Calculations on rhombohedral IrPt2Rh (R3m) with r²SCAN yield a resistivity–mean free path product along the worst axis of 6.14 ×10⁻¹⁶ Ω m².
Calculations on Nb2W4Si5 (Ibam) with r²SCAN yield a reflectance at a wavelength of 450 nm of 47 %, a reflectance at a wavelength of 550 nm of 51 %, a reflectance at a wavelength of 633 nm of 52 % and a reflectance at a wavelength of 650 nm of 52 %.
With r²SCAN, we obtain for rhombohedral InIr8La3 (R3m) an interband part of Im ε(ω) at a photon energy of 0.5 eV of 78, an interband part of Im ε(ω) at a photon energy of 0.75 eV of 55, an interband part of Im ε(ω) at a photon energy of 1 eV of 54, an interband part of Im ε(ω) at a photon energy of 1.25 eV of 49, an interband part of Im ε(ω) at a photon energy of 1.5 eV of 51 and an interband part of Im ε(ω) at a photon energy of 2 eV of 29.
Calculations on Mg5InGa (C2/c) with r²SCAN yield a formation energy of 0.0 eV per atom.
With HSE06+BSE, we obtain for RbNiO6I (P312) (at 6 GPa) an absorption edge at α = 10 μm⁻¹ of 2.680 eV.
With r²SCAN, we obtain for rhombohedral Li8Nb7O24Ta (R3) (remark: signs depend on the cell's orientation) a SHG coefficient d33 of 22.3 pm/V, a SHG coefficient d31 of 6.12 pm/V, a SHG coefficient d22 of -0.58 pm/V and a SHG coefficient d11 of -0.11 pm/V.
With r2SCAN+rVV10, we obtain for I41md TaAs(001) on P4/nmm Bi2OS2(001) (remark: this method failed a lab check: work of separation) a work of separation (WoS) of 0.81 J/m^2.
With r2SCAN+rVV10, we obtain for bilayer ThTe2I2 a normal stiffness of 32.4 GPa/nm, a shear stiffness of 9.8 GPa/nm and a vertical gap between the layers' outermost atomic centres of 2.316 angstrom.
Calculations on vysotskite (PdS) (P42/m) with an optimally tuned hybrid with spin-orbit coupling yield a theoretical band gap of 0.6 eV. Measurements on it find a band gap of 1.6 eV (approximate, n-type).
Calculations on zinc-blende BiGa with r2SCAN+rVV10 yield an incompressibility of 45 GPa.
Calculations on Ta3GeC (Cmcm) with r²SCAN yield a magnetization M of 0.0 μB/atom.
Calculations on trigonal ordered MoS0.5Se1.5 (P3m1) with rev-vdW-DF2 yield an average volume per atom of 20 Å³ per atom.
With r2SCAN+rVV10 shifted to the HSE06 gap, we obtain for monoclinic H14N4O6RuS2 (P21/c) an E_onset (direct absorption, α = 1/μm) of 5.55 eV, a theoretical offset of the absorption onset above the band gap of 1.05 eV, an E_onset (direct absorption, α = 10/μm) of 6.13 eV, a direct optical absorption coefficient α at λ = 589 nm of 0.00 per μm and an ideal solar cell efficiency η (thickness L = 0.5 μm, direct absorption) of 0.0 %.
Calculations on p-type carriers in tetragonal As2BaGe2 (P42mc) with HSE06 + SOC yield a S (900 K, doping 1e+18 cm⁻³) of 282 uV/K, a S (900 K, doping 1e+19 cm⁻³) of 282 uV/K and a S (900 K, doping 1e+20 cm⁻³) of 123 uV/K.
With r2SCAN+U, we obtain for an orthorhombic Co2FeO4(001) slab (Imma) (terminated by half a layer of Co, with 2 O beneath, from the bulk band edges) a surface electron affinity χ of 3.4 eV.
Calculations on orthorhombic PSe2Y3 (Immm) with r²SCAN yield a rigidity modulus of 51.6 GPa, a Young's modulus E of 128 GPa, a Poisson's coefficient ν of 0.24, a D_calc of 5.34 g/cc, a bulk modulus −V(∂P/∂V) of 83.6 GPa and a universal anisotropy index A^U of 0.96.
With HSE06, we obtain for Sb at the Sn position (Sb_Sn) in monoclinic O4SnTi (Cm) (site 2a at 0.68 0 0.65) a (+/0) defect level above the top of the valence band of 3.20 eV and a donor ionization energy (+/0) of 0.47 eV.
With r2SCAN+rVV10, we obtain for triclinic C28H26Mn2N4O10 (P-1) a B/G of 3.00, a longitudinal wave velocity of 4.24 km/s, a vt of 2.03 km/s, a Debye sound velocity vD of 2.29 km/s, a Debye temperature of 323 K and a κph,min of 1.0 W m⁻¹ K⁻¹.
With HSE06, we obtain for rhombohedral F6SbTl (R-3m) (started as R-3m) a C33 of 20.30 GPa, a C44 of 4.21 GPa, a Voigt-Reuss-Hill Poisson ratio ν_VRH of 0.338, an isotropic aggregate VP of 2.084 km/s, a transverse wave speed cT in a polycrystalline solid of 1.030 km/s and a ΘD (elastic) of 131.2 K.
With r²SCAN, we obtain for tetragonal NbRuTi (I4mm) a D_calc of 8.478 g/cc, a mean nearest-neighbour distance of 2.693 angstrom, a cell length a of 3.112 angstrom, a c-axis length of 9.782 angstrom and an average of the 14 shortest interatomic distances from the Ti site of 2.925 angstrom.
With r²SCAN, we obtain for Al at the Ga position neighboring a missing N atom (Al_Ga–V_N) in wurtzite GaN a (3+/+) defect level above the top of the valence band of -0.04 eV and a (+/0) defect level above the top of the valence band of 2.50 eV.
Calculations on Sc2Mg2InGa (P-6m2) with r²SCAN yield an electric field gradient Vzz at Sc of -3.51 ×10²¹ V/m², a quadrupole asymmetry parameter for scandium of 0.00, an unsigned quadrupole coupling constant (QCC) of Sc of 18.7 MHz, a frequency of the uppermost Sc NQR line of 4.01 MHz, an electric field gradient Vzz at In of 6.75 ×10²¹ V/m² and a quadrupole asymmetry parameter for indium of 0.00.
With r²SCAN, we obtain for arsenopyrite-type FeSSb (at 600 K) an a-axis phonon thermal conductivity κph of 8.2 W m⁻¹ K⁻¹, a κph ∥ b of 7.2 W m⁻¹ K⁻¹ and a c-axis lattice thermal conductivity of 8.3 W m⁻¹ K⁻¹.
Calculations on RbKMg2BiSb (Aem2) with r²SCAN yield a formation energy of -0.7 eV per atom.